Computed values

Task: estimate the DFT-PBEsol result for KCrVO6 (potassium chromium vanadium oxide) in No. 2.
Answer: unit cell volume 256.9 Å³, number of formula units Z 2 and volume per atom 14.27 Å³

Q: What does BEEF-vdW give for ZrMoSe4 (zirconium molybdenum selenide) in No. 187?
A: The conventional cell volume (Z = 1) is 149.5 Å³.

Task: estimate the r²SCAN+rVV10 result for Li2HgGeTe4 in No. 82.
Answer: unit cell volume 496.6 Å³ and number of formula units Z 2

Task: estimate the DFT-PBE result for Cr2Ni21B6 (chromium nickel boride) in No. 225.
Answer: cell volume V (116 atoms) 1139 Å³